Crystal; Space group; Method; Result
Sc2Hf2CN3; R-3m; DFT (r2SCAN); "unit cell volume (hexagonal axes) 564.0 Å³; number of atoms in the cell 48; volume per atom 11.75 Å³"
TeSe2O6; P2_1; r2SCAN+rVV10; "unit cell volume 264.2 Å³; number of formula units Z 2"
SnMo2Se2Te4; P3m1; rVV10; "unit cell volume (9 atoms) 245.4 Å³; volume per atom 27.27 Å³"
Sr4Pt3Au; Pmm2; DFT (r2SCAN); unit cell volume (Z = 1) 216.3 Å³
HfTi3O8; P-42m; DFT (r2SCAN); "unit cell volume 121.3 Å³; number of formula units Z 1"
AgHg2BSe4; Pmn2_1; BEEF-vdW; "unit cell volume (16 atoms) 411.0 Å³; volume per atom 25.69 Å³"
EuAgSF; P4/nmm; DFT-PBEsol; "unit cell volume 140.0 Å³; number of formula units Z 2"
Sr2HfZrO6; P4/mcc; MACE-MPA-0 (machine-learned potential); "unit cell volume 283.7 Å³; number of formula units Z 2"
Li3Sb; Fm-3m; DFT-PBEsol; "unit cell volume 272.5 Å³; number of formula units Z 4"
ruthenia; P4_2/mnm; DFT (LDA); "unit cell volume 60.22 Å³; number of atoms in the cell 6"
GaAlAsSb; P3m1; DFT-PBEsol; "unit cell volume 102.9 Å³; number of formula units Z 1"
CdIn2GeO6; P-6m2; PET-OMat-S (machine-learned potential); unit cell volume (Z = 1) 136.9 Å³
K3CrF6; Fm-3m; r2SCAN+U; "unit cell volume 664.4 Å³; number of formula units Z 4; volume per atom 16.61 Å³"
InSc3O6; Pm; SevenNet-0 (machine-learned potential); "unit cell volume 129.0 Å³; number of formula units Z 1"
Sn3Ge5; Pm; GFN1-xTB (tight binding); "unit cell volume 435.0 Å³; number of formula units Z 2; volume per atom 27.19 Å³"
Nb2VAu; P4/mmm; mBEEF; unit cell volume (Z = 1) 65.43 Å³